Computed values

r2SCAN+SOC predicts that holes in the valence band of PtLi₈O₆ in R3̄ (remark: The holes are so heavy that they may hop rather than move in bands, which the calculation assumes) has an absolute Seebeck coefficient S(T = 900 K) at doping level N = 1e+18 cm⁻³ of 833 μV K⁻¹, an absolute Seebeck coefficient S(T = 900 K) at doping level N = 1e+19 cm⁻³ of 634 μV K⁻¹, an absolute Seebeck coefficient S(T = 900 K) at doping level N = 1e+20 cm⁻³ of 436 μV K⁻¹ and an absolute Seebeck coefficient S(T = 900 K) at doping level N = 1e+21 cm⁻³ of 233 μV K⁻¹.

r²SCAN gives Ag₇PSe₆ in P2₁3 an EFG tensor eigenvalue Vzz for P of 0.79 ×10²¹ V/m² and an EFG asymmetry parameter η at the P site of 0.00.